Simulation summary

At the DFT-r2SCAN level, Cr2CAs (R-3m) shows an average interband contribution to Im(ε) in the 800–2500 nm range of 29.
According to DFT-r2SCAN, the yttrium magnesium silicide YMg2Si2 (I4/mmm, no. 139) has an average interband contribution to Im(ε) in the 800–2500 nm range of 23.